First-principles data

At the r2SCAN + SOC level, p-type transport in orthorhombic TNSe (remark: The undoped crystal's own electrons and holes change the coefficient by 10 μV/K or more up to 10²⁰ per cm³ at 300 K, up to 10²¹ at 600 K and up to 10²¹ at 900 K, and the second set's often at heavier doping and lower temperature too. Those values, of which some even have their sign reversed, hang on the overlap, and on giving electrons and holes the same relaxation time. r2SCAN can close a real gap) shows a Seebeck coefficient at 900 K (doping 1e+18 per cm³) of -27 μV/K, a Seebeck coefficient at 900 K (doping 1e+19 per cm³) of -26 μV/K, a Seebeck coefficient at 900 K (doping 1e+20 per cm³) of -20 μV/K and a Seebeck coefficient at 900 K (doping 1e+21 per cm³) of 19 μV/K.

According to r2SCAN, HfNbAl$_{2}$ in P4/mmm, No. 123 has a wavelength (dip in reflectance) of 510 nm and a reflectance (dip in reflectance) of 45 %.

At the r2SCAN level, CaBiO$_{2}$Cl in P2$_{1}$/m, No. 11 (temp. 600 K) shows a lattice thermal conductivity of 1.6 W/(m K), an isotopically pure lattice thermal conductivity of 1.7 W/(m K), a lattice thermal conductivity in 100 nm grains of 1.4 W/(m K), a lattice thermal diffusivity of 0.82 mm²/s, an isochoric heat capacity of 2.01 MJ/(m³ K) and a heat capacity weighted anharmonic linewidth percent of frequency of 7.8.

At the r2SCAN+rVV10 level, Ba$_{2}$Ti$_{3}$S$_{8}$ in C2/m, No. 12 shows an elastic constant (C46) of 2.6 GPa.

At the r2SCAN level, Gd$_{6}$IrO$_{12}$ in R$\bar{3}$, No. 148 (temp. 600 K) shows a cubic forces at classical thermal displacements percent of harmonic of 20, a four phonon percent of heat carrying phonons scattering of 11 and a tunnelling percent of conductivity of 22.

At the r2SCAN level, Na$_{7}$Ti$_{13}$O$_{26}$ in P$\bar{1}$, No. 2 shows a bulk modulus of 94 GPa.

According to r2SCAN, LaYRu$_{4}$P$_{4}$ in P4/mmm, No. 123 has a mean on site force constant (La) of 74 N/m, a mean on site force constant (Y) of 102 N/m, a mean on site force constant (Ru) of 271 N/m and a mean on site force constant (P) of 198 N/m.

According to r2SCAN, HfMn$_{4}$In in F$\bar{4}$3m, No. 216 has a sizes of spin moments (with spin-orbit coupling, Mn) of 3.26 μB.

At the r2SCAN+U level, FeVF6 in R-3 (at 300 K) shows a frequency below which heat is carried in 100 nm grains (50%) of 93 cm-1 and a frequency below which heat is carried in 100 nm grains (90%) of 307 cm-1.

At the HSE06+D3 level, Zn(OH)F in P-3m1 shows a computed band gap of 5.20 eV. In experiments on Zn(OH)F (Pna21), the optical gap is 3.25 eV (298 K, indirect transition assumed, UV-Vis Tauc plot).

According to PBEsol+D3, ZnSb2Te in R3m has a lowest optical phonon at the zone centre (negative if imaginary) of 39.13 cm⁻¹.

At the r2SCAN level, the (0001) surface of MoN2 in P-6m2 shows a surface energy of 2.05 J/m².

At the r2SCAN level, RbPb$_{2}$BiO$_{4}$ in C2, No. 5 shows an electrons per atom (filled shells, Rb 4p) of 5.9, a band centre from the valence band top (filled shells, Rb 4p) of -10.05 eV, an electrons per atom (filled shells, Pb 6s) of 1.7, a band centre from the valence band top (filled shells, Pb 6s) of -5.83 eV, an electrons per atom (filled shells, Pb 6p) of 1.2 and a band centre from the valence band top (filled shells, Pb 6p) of -2.22 eV.

At the WC level, Fe3Al2Pb in P-3m1 shows a density of states within about 0.2 eV of the Fermi level of 1.051 states/eV per atom, a spin polarisation near the Fermi level of -57.35 % and a largest spin moment on one atom of 0.583 μB.

According to r2SCAN, Ti$_{3}$Pt$_{2}$Ga$_{4}$ in C2/m, No. 12 has a log moment slope with log volume of 4.33 and a hydrostatic bulk modulus of 144 GPa.

At the PBEsol level, Sr$_{6}$As$_{3}$ICl$_{2}$ in C2/m, No. 12 shows a hole mass (harmonic mean over directions) of 0.567 m_e, a shear modulus (Hill average) of 17.92 GPa, a Young's modulus (Hill average) of 44.82 GPa, a highest zone-centre vibration of the computed cell of 180.1 cm⁻¹, an energy of mixing from Sr2AsCl and Sr2AsI in the R-3m structure of 14.58 meV/atom and a Poisson's ratio (Hill average) of 0.251.

At the r2SCAN level, Pd$_{2}$Pt$_{3}$Ga$_{2}$ in C2/m, No. 12 shows a states at the Fermi level of 0.45 per eV per atom.

According to r2SCAN+rVV10, amorphous silicon aluminum boron titanium oxide (Al/(Si+Al+B+Ti) = 0.25, B/(Si+Al+B+Ti) = 0.14, Ti/(Si+Al+B+Ti) = 0.12) (remark: a learned potential made the glass) has a density of 2.526 g/cm³, a Young's modulus of 67.953 GPa, a mean coordination of the cations of 4.005, a mean bond length of 1.666 Å and a formation energy of -2.979 eV/atom.

According to r2SCAN+rVV10 with HSE06 band edges, Ga(010) bonded to YOF(0001) (rhombohedral oxyfluoride type) has an electron barrier of 3.02 eV.

According to HSE06, VAu$_{3}$ in Pm$\bar{3}$m, No. 221 (remark: without LO-TO splitting) has a top optical phonon of 169 cm⁻¹.

According to r2SCAN shifted to the HSE06 gap, Bi2InS4F in C2/m has a computed onset above band gap of 0.16 eV, an onset of direct absorption at 10 per μm of 3.25 eV, a direct absorption at 589 nm of 0.00 per μm and an efficiency of an ideal solar cell 0.5 μm thick by direct absorption of 7.9 %.

According to PBEsol, RbAlGeBr6 in P312 has a mean electron mass of 0.64 electron masses.

At the r2SCAN, against HSE06's band edges level, Zn on the Al site in wurtzite aluminium nitride shows a defect's acceptor level, above the valence-band top of 1.30 eV, a defect's deepest level, from the nearer band edge of 1.30 eV, a peak of the defect's emission of 3.77 eV and a defect's classical barrier to capture of 6.72 eV.

According to r2SCAN shifted to the HSE06 gap, NaNp2F9 in Pnma has a refractive index at 589 nm (along a) of 1.64, a refractive index at 589 nm (along b) of 1.62 and a refractive index at 589 nm (along c) of 1.61.